DFT results

compound & symmetry & method & unit cell volume [Å³] & number of formula units Z & volume per atom [Å³] \\
\hline
TaCo & No. 62 & PET-OMat-S (machine-learned potential) & 114.9 & 4 & 14.36 \\